r²SCAN gives Ta2PtAl in Immm a magnitude of the Al quadrupole coupling constant of 6.97 MHz and a highest Al NQR frequency of 2.08 MHz.

r²SCAN predicts that CaAl2As2O7 in R32 has a magnitude of the Al quadrupole coupling constant of 5.16 MHz, a highest Al NQR frequency of 1.55 MHz, an electric field gradient Vzz at As of -26.2 ×10²¹ V/m², an EFG asymmetry (As) of 0.00, a magnitude of the As quadrupole coupling constant of 197 MHz and a highest As NQR frequency of 98.6 MHz.

r2SCAN+rVV10 predicts that Cu3NbTe3S in R3m has a magnitude of the S quadrupole coupling constant of 8.47 MHz and a highest S NQR frequency of 4.24 MHz.

r²SCAN gives Cs2RbVO4 in P2_1/m a magnitude of the V quadrupole coupling constant of 1.52 MHz and a highest V NQR frequency of 0.313 MHz.

r2SCAN+rVV10 gives CsLiPbCl4 in P2_1/m a magnitude of the Li quadrupole coupling constant of 0.045 MHz, a highest Li NQR frequency of 0.023 MHz, an electric field gradient Vzz at Pb of 12.9 ×10²¹ V/m² and an EFG asymmetry (Pb) of 0.92.

r²SCAN predicts that La5PdGe2 in Pbam has a magnitude of the Ge quadrupole coupling constant of 16.1 MHz and a highest Ge NQR frequency of 2.46 MHz.

r2SCAN+rVV10 predicts that Cu2RuO5 in P4mm has a magnitude of the Ru quadrupole coupling constant of 423 MHz and a highest Ru NQR frequency of 127 MHz.

r²SCAN gives BaGaGe in P63/mmc a magnitude of the Ge quadrupole coupling constant of 21.8 MHz and a highest Ge NQR frequency of 3.63 MHz.

r²SCAN gives MgVRhIr in P4mm a magnitude of the V quadrupole coupling constant of 0.853 MHz, a highest V NQR frequency of 0.183 MHz, an electric field gradient Vzz at Rh of 5.41 ×10²¹ V/m² and an EFG asymmetry (Rh) of 0.00.

r2SCAN+rVV10 gives BaSbSe2F in P4/nmm a magnitude of the Sb quadrupole coupling constant of 265 MHz, a highest Sb NQR frequency of 79.4 MHz, an electric field gradient Vzz at F of 1.03 ×10²¹ V/m² and an EFG asymmetry (F) of 0.00.

r²SCAN predicts that NbVAs in Pnma has a magnitude of the V quadrupole coupling constant of 3.15 MHz, a highest V NQR frequency of 0.642 MHz, an electric field gradient Vzz at As of 4.35 ×10²¹ V/m², an EFG asymmetry (As) of 0.40, a magnitude of the As quadrupole coupling constant of 32.7 MHz and a highest As NQR frequency of 16.8 MHz.

r2SCAN+rVV10 predicts that cubic arsenic trioxide has a magnitude of the O quadrupole coupling constant of 7.62 MHz and a highest O NQR frequency of 2.11 MHz.

r²SCAN gives wolframite-type NaScW2O8 a magnitude of the Sc quadrupole coupling constant of 13.9 MHz, a highest Sc NQR frequency of 2.77 MHz, an electric field gradient Vzz at W of 17.5 ×10²¹ V/m² and an EFG asymmetry (W) of 1.

r²SCAN gives NaCaNi in P-3m1 a magnitude of the Ca quadrupole coupling constant of 0.323 MHz, a highest Ca NQR frequency of 0.069 MHz, an electric field gradient Vzz at Ni of -3.71 ×10²¹ V/m², an EFG asymmetry (Ni) of 0.00, a magnitude of the Ni quadrupole coupling constant of 14.6 MHz and a highest Ni NQR frequency of 7.28 MHz.

r²SCAN predicts that Zr2CuZn3 in P6_3/mmc has a magnitude of the Cu quadrupole coupling constant of 9.26 MHz, a highest Cu NQR frequency of 4.63 MHz, an electric field gradient Vzz at Zn of 3.24 ×10²¹ V/m², an EFG asymmetry (Zn) of 0.01, a magnitude of the Zn quadrupole coupling constant of 9.56 MHz and a highest Zn NQR frequency of 2.87 MHz.

r²SCAN predicts that Ti4ZnInC2 in P-6m2 has a magnitude of the In quadrupole coupling constant of 433 MHz, a highest In NQR frequency of 72.2 MHz, an electric field gradient Vzz at C of 0.22 ×10²¹ V/m² and an EFG asymmetry (C) of 0.00.

r²SCAN predicts that Ti2RuB2 in P4/mbm has a magnitude of the Ru quadrupole coupling constant of 126 MHz, a highest Ru NQR frequency of 37.8 MHz, an electric field gradient Vzz at B of 0.06 ×10²¹ V/m², an EFG asymmetry (B) of 0.55, a magnitude of the B quadrupole coupling constant of 0.056 MHz and a highest B NQR frequency of 0.030 MHz.

r²SCAN gives MgNbB4 in P6/mmm a magnitude of the Nb quadrupole coupling constant of 27.9 MHz, a highest Nb NQR frequency of 4.66 MHz, an electric field gradient Vzz at B of 0.72 ×10²¹ V/m², an EFG asymmetry (B) of 0.00, a magnitude of the B quadrupole coupling constant of 0.707 MHz and a highest B NQR frequency of 0.353 MHz.

r2SCAN+rVV10 predicts that CuTaNbS4 in P3m1 has a magnitude of the Ta quadrupole coupling constant of 829 MHz, a highest Ta NQR frequency of 178 MHz, an electric field gradient Vzz at Nb of -1.23 ×10²¹ V/m², an EFG asymmetry (Nb) of 0.00, a magnitude of the Nb quadrupole coupling constant of 9.55 MHz and a highest Nb NQR frequency of 1.59 MHz.

r²SCAN predicts that Ba6SrMg2 in C2/m has a magnitude of the Mg quadrupole coupling constant of 1.46 MHz and a highest Mg NQR frequency of 0.402 MHz.

r²SCAN gives LaCu9Al2 in I41/amd a magnitude of the Al quadrupole coupling constant of 4.77 MHz and a highest Al NQR frequency of 1.29 MHz.

r2SCAN+U+rVV10 predicts that Rb3Mn2Br2Cl5 in I4/mmm has a magnitude of the Br quadrupole coupling constant of 85.7 MHz and a highest Br NQR frequency of 42.9 MHz.

r2SCAN+U gives CuMg14NiO16 in Pmmm a magnitude of the Ni quadrupole coupling constant of 9.93 MHz and a highest Ni NQR frequency of 5.62 MHz.

r²SCAN gives MnCoAs2 in Pmc2_1 a magnitude of the Co quadrupole coupling constant of 18.0 MHz and a highest Co NQR frequency of 3.45 MHz.